Computed values

We ran r2SCAN+U on BaZnCo2F8 [P-1, #2] and found that its elastic constant C44 is 25.1 GPa, its elastic constant C55 is 28.2 GPa, its elastic constant C66 is 39.4 GPa, its elastic constant C14 is 6.1 GPa, its elastic constant C15 is -12.2 GPa and its elastic constant C16 is 8.2 GPa.

We ran r2SCAN+rVV10 on CsDyZnS3 [Cmcm] and found that its minimum zinc–sulfur bond distance d_min is 2.30 angstrom, its minimum dysprosium–sulfur bond distance d_min is 2.74 angstrom and its minimum cesium–sulfur bond distance d_min is 3.50 angstrom.

When Ba2PrSbO6 [R-3, #148] is calculated with DFT (r2SCAN), the a-axis CTE at room temperature is 1.9 ×10⁻⁶ K⁻¹, the linear thermal expansion coefficient αb at room temperature is 1.9 ×10⁻⁶ K⁻¹ and the c-axis CTE at room temperature is 21.0 ×10⁻⁶ K⁻¹.

Experiment gives InP (F-43m) a hole mass of 0.6 m_e (298 K, density-of-states). When zinc-blende InP is calculated with r2SCAN+rVV10, the electron effective mass mn* (density of states) is 0.080 m_0, the effective density of states at the conduction band edge at room temperature is 5.7e+17 cm⁻³, the energy distance from the lowest conduction band to the next is 3.20 eV, the effective mass (holes) is 0.47 m_0, the valence-band density-of-states effective mass is 1.5 m_0 and the valence-band effective DOS at room temperature is 4.5e+19 cm⁻³.

When TaMo3 [Immm, #71] is calculated with DFT (r2SCAN), the elastic constant C11 is 470 GPa, the elastic constant C12 is 151 GPa, the elastic constant C13 is 149 GPa, the elastic constant C22 is 405 GPa, the elastic constant C23 is 217 GPa and the elastic constant C33 is 404 GPa.

We ran DFT (r2SCAN) on Ba2Pt3AgIn4 [P-4m2, #115] and found that its mean atomic volume is 25 Å³/atom.

When R-3m SrCN2(01-12) on Fd-3m Lu2Ti2O7(110) is calculated with r2SCAN+rVV10, the ideal work of separation is 0.82 J/m2, the minimum interfacial distance is 2.13 angstrom and the interfacial dipole is -0.58 eV.

We ran DFT (r2SCAN) on HoTe3 [Cmcm, #63] and found that its λe-ph is 0.61, its share of the total EPC constant due to the three lowest-frequency phonon branches is 20 %, its superconducting Tc without 4f moments is 1.7 K, its Tc (anisotropic gap, no 4f moments) is 1.9 K, its McMillan superconducting critical temperature in the absence of 4f moments is 1.8 K and its Allen–Dynes Tc neglecting 4f magnetic moments is 1.9 K.

When Ga2BAlN3As [Pm] is calculated with DFT-PBEsol (remark: doubtful: the gap is so narrow that the bands may be crossed or inverted), the calculated smallest valence-to-conduction band gap at the same k-point is 0.125 eV.

When glassy In0.67Al0.33O1.5 is calculated with r2SCAN with HSE06's shift (remark: a learned potential made the glass), the n at 633 nm is 1.973.

When NaBaHfNbO6 [F-43m, #216] is calculated with DFT-PBEsol, the mean atomic volume is 13 Å³/atom.

We ran r2SCAN+rVV10 on C8H6O4 [P21/c, #14] and found that its splitting of the top two valence bands is 0.00 eV.

When Ag5S2F [Cm, #8] is calculated with DFT (r2SCAN), the solar absorptance αs (opaque) is 68 %, the visible light transmittance of a 10 nm film is 49 %, the width of the photon-energy range with hyperbolic dispersion is 0.00 eV and the avg. Im ε_inter for λ from 800 to 2500 nm is 6.5.

When a neutral missing N atom (V_{N}) in SrLaRh2N2 [P-4m2, #115] (24-atom simulation cell) is calculated with vdW-DF-cx, the density of states within about 0.4 eV of the Fermi energy is 0.594 states/eV per atom.

When SrPt4P6 [C2/c, #15] is calculated with DFT (r2SCAN), the elastic constant C11 is 253 GPa, the elastic constant C12 is 137 GPa, the elastic constant C13 is 66.6 GPa, the elastic constant C22 is 271 GPa, the elastic constant C23 is 73.2 GPa and the elastic constant C33 is 313 GPa.

We ran DFT (r2SCAN) on Zr4Ti2C3S3 [C2/c, #15] and found that its main component Vzz of the EFG tensor at Ti is 1.57 ×10²¹ V/m², its EFG asymmetry parameter η at the Ti site is 0.42, its magnitude of the Ti quadrupole coupling constant is 9.37 MHz and its highest zero-field quadrupole resonance frequency of the Ti nuclei is 1.97 MHz.

When electrons in SrMg2As2 [P-3m1] is calculated with HSE06 + spin-orbit coupling, the maximum PF/τ at room temperature is 17 ×10¹⁰ W/(m K² s), the maximum PF/τ at 600 K is 44 ×10¹⁰ W/(m K² s) and the maximum PF/τ at 900 K is 72 ×10¹⁰ W/(m K² s).

We ran DFT (r2SCAN) on SrMnGe2 [P21/m] and found that its G is 27.1 GPa, its Young's modulus of elasticity is 69.8 GPa, its Poisson's ratio is 0.29, its theoretical density is 5.35 g/cm3, its bulk modulus −V(∂P/∂V) is 54.4 GPa and its universal elastic anisotropy index is 1.2.

We ran DFT (r2SCAN) on the (100) face of CaFeCoC2 [I-4m2, #119] (5.1 Å slab) and found that its density of states within about 0.2 eV of the Fermi energy is 0.455 states/eV per atom.

When electrons in Ag3CrO4F [P-43m] is calculated with HSE06 + spin-orbit coupling, the maximum PF/τ at room temperature is 12 ×10¹⁰ W/(m K² s), the maximum PF/τ at 600 K is 28 ×10¹⁰ W/(m K² s) and the maximum PF/τ at 900 K is 38 ×10¹⁰ W/(m K² s).

We ran r2SCAN+rVV10 on AgC3N2H6S [P-1, #2] and found that its per-atom electron population of the occupied H(1s) states is 0.6, its occupied H 1s band center relative to the valence band maximum is -5.67 eV, its per-atom electron population of the occupied S(3p) states is 4.3 and its occupied S 3p band center relative to the valence band maximum is -3.06 eV.

When LuCoGe2 [Cmcm] is calculated with DFT (r2SCAN), the average net Bader charge per Lu atom is 1.69 e, the average net Bader charge per Co atom is -0.63 e and the average net Bader charge per Ge atom is -0.53 e.

We ran r2SCAN+rVV10 on C20H38N2O8 [P-1, #2] and found that its ratio of bulk modulus to shear modulus is 2.05, its longitudinal wave speed cL is 3.96 km/s, its transverse sound velocity is 2.15 km/s, its mean sound velocity vm is 2.40 km/s, its Debye temperature is 362 K and its minimum lattice thermal conductivity is 1.2 W/(m K).

We ran DFT (r2SCAN) on Sr3Pt2Au2Ge4 [Immm, #71] and found that its N(EF) with SOC is 0.46 per eV per atom.

When MoMn2GaN [P4/mmm, #123] is calculated with DFT (r2SCAN), the main component Vzz of the EFG tensor at N is -1.94 ×10²¹ V/m², the EFG asymmetry parameter η at the N site is 0.44, the magnitude of the N quadrupole coupling constant is 0.961 MHz and the highest zero-field quadrupole resonance frequency of the N nuclei is 0.828 MHz.

We ran r2SCAN+U on Cu3Cr2O8 [P-1, #2] and found that its main component Vzz of the EFG tensor at Cr is 5.34 ×10²¹ V/m², its EFG asymmetry parameter η at the Cr site is 0.95, its magnitude of the Cr quadrupole coupling constant is 19.4 MHz and its highest zero-field quadrupole resonance frequency of the Cr nuclei is 11.0 MHz.

We ran r2SCAN+rVV10 on Tl2Mn2NpSe4 [C2/m, #12] and found that its heat of formation is -1.0 eV atom⁻¹.

We ran r2SCAN+U on NaAgNpCl6 [P-31c, #163] and found that its per-atom electron population of the occupied Ag(4d) states is 9.9, its occupied Ag 4d band center relative to the valence band maximum is -1.30 eV, its per-atom electron population of the occupied Np(6d) states is 2.1, its per-atom electron population of the occupied Np(5f) states is 3.8, its occupied Np 5f band center relative to the valence band maximum is -1.20 eV and its per-atom electron population of the occupied Cl(3p) states is 5.4.

We ran DFT (LDA) on the (11-20) face of TaNiCu [P-6m2, #187] (10.3 Å slab) (remark: doubtful: it includes the strain energy of another functional's geometry) and found that its surface formation energy is 2.9 J/m2.

When ZnCrP2O7 [P-1] is calculated with r2SCAN+U, the formation energy relative to the convex hull is 28 meV per atom and the theoretical density is 3.96 g/cm3.

When NiAs2/H-terminated diamond(001) is calculated with DFT (r2SCAN), the specific interface energy γi is 1.14 J/m2.

We ran r2SCAN+rVV10 with HSE06 band edges on I-42d AgGaSe2(110) on I-42d MgGeP2(110) and found that its valence band offset ΔEv (positive if lower in MgGeP2) is 0.109 eV and its conduction band offset ΔEc (positive if lower in MgGeP2) is -0.587 eV.